First-principles data

r²SCAN gives FePt<sub>5</sub> [P-62m] an ε<sub>2</sub> at 0.5 eV excluding the intraband (Drude) term of 123, an ε<sub>2</sub> at 0.75 eV excluding the intraband (Drude) term of 85, an ε<sub>2</sub> at 1 eV excluding the intraband (Drude) term of 58, an ε<sub>2</sub> at 1.25 eV excluding the intraband (Drude) term of 52, an ε<sub>2</sub> at 1.5 eV excluding the intraband (Drude) term of 41 and an ε<sub>2</sub> at 2 eV excluding the intraband (Drude) term of 24.
r²SCAN gives NdCoSb<sub>2</sub> [P4/nmm] (remark: metallic, and in good metals electrons carry most of the heat) a ratio of bulk modulus to shear modulus of 1.79, a longitudinal elastic wave velocity (v<sub>l</sub>) of 4.06 km/s, a transverse elastic wave velocity v<sub>t</sub> of 2.30 km/s, a mean acoustic wave velocity of 2.56 km/s, a Debye temperature of 265 K and a theoretical minimum κ<sub>L</sub> of 0.58 W/m-K.
r²SCAN predicts that Fe<sub>15</sub>Ir [Pm-3m] has a phonon free energy F<sub>ph</sub>(50 K) of 40 meV atom⁻¹, a phonon free energy F<sub>ph</sub>(100 K) of 38 meV atom⁻¹, a phonon free energy F<sub>ph</sub>(200 K) of 25 meV atom⁻¹, a phonon free energy F<sub>ph</sub>(298 K) of 2 meV atom⁻¹, a phonon free energy F<sub>ph</sub>(600 K) of -110 meV atom⁻¹ and a phonon free energy F<sub>ph</sub>(1000 K) of -318 meV atom⁻¹.
HSE gives K<sub>2</sub>HgZnF<sub>6</sub> [Fm-3m] a computed VBM–CBM gap of 3.72 eV.
r²SCAN gives KSiAsTe [Pca2<sub>1</sub>] a maximum electromechanical coupling coefficient k_t² of 0.3 %, a maximum longitudinal piezoelectric strain coefficient of 1.7 pC/N, a highest longitudinal piezoelectric stress constant of 0.13 C m⁻², a maximum effective transverse piezoelectric coefficient e<sub>31</sub>,f of 0.08 C m⁻², a piezoelectric voltage coefficient g<sub>33</sub> along the direction of its maximum of 23.2 mV m/N and a max. harvester FoM e<sub>31</sub>,f²/ε of 0.1 GPa.
r²SCAN gives HfTa<sub>2</sub> [P6<sub>3</sub>/mmc] a N_5d(E<sub>F</sub>) of Hf in states/(eV·Hf atom) of 1.95 and a N_5d(E<sub>F</sub>) of Ta in states/(eV·Ta atom) of 1.16.
r²SCAN+U+rVV10 predicts that WBr3Cl [P-1] has a magnitude of m<sub>s</sub>(W) with SOC of 1.34 Bohr magnetons.
r²SCAN+rVV10 gives trigonal Ni<sub>2</sub>In<sub>3</sub> (0001) on top of hexagonal WSe<sub>2</sub> (0001) (remark: this method failed a lab check: work of separation) a work of separation per unit area of 0.43 J m-2.
r²SCAN+rVV10 gives Rb<sub>2</sub>MnS<sub>2</sub> [Ibam] a phonon free energy F<sub>ph</sub>(50 K) of 26 meV atom⁻¹, a phonon free energy F<sub>ph</sub>(100 K) of 20 meV atom⁻¹, a phonon free energy F<sub>ph</sub>(200 K) of -5 meV atom⁻¹, a phonon free energy F<sub>ph</sub>(298 K) of -40 meV atom⁻¹, a phonon free energy F<sub>ph</sub>(600 K) of -193 meV atom⁻¹ and a phonon free energy F<sub>ph</sub>(1000 K) of -455 meV atom⁻¹.
r²SCAN+rVV10 with HSE06 band edges predicts that a Cu<sub>i</sub> center in Cu<sub>2</sub>ZrTe<sub>3</sub> [C2/m] (at the defect's most favorable μ limit) has a defect formation energy ΔH<sub>D</sub>,q (q = +1, E<sub>F</sub> = E<sub>V</sub>) of 0.55 eV, a defect formation energy ΔH<sub>D</sub>,q (q = 0, E<sub>F</sub> = E<sub>V</sub>) of 0.79 eV and a defect formation energy ΔH<sub>D</sub>,q (q = -1, E<sub>F</sub> = E<sub>V</sub>) of 1.87 eV.
r²SCAN shifted to the HSE06 gap gives ordered Mg<sub>0.25</sub>Zn<sub>0.75</sub>F<sub>2</sub> [Cm] a static index of refraction (electronic only) of 1.42, an optical permittivity ε<sub>opt</sub> of 2.00, a RI at 589 nm of 1.42, a double refraction at long wavelengths of 0.006, a 589 nm birefringence of 0.006 and a reciprocal dispersive power of 90.
DD-RSH-CAM predicts that an Al<sub>Ti</sub> center in TiO<sub>2</sub>-II has a transition level ε(+/0) measured from the VBM of 0.85 eV, a transition level ε(0/-) measured from the VBM of 1.46 eV and a transition level ε(0/-) measured down from the CBM of 3.42 eV.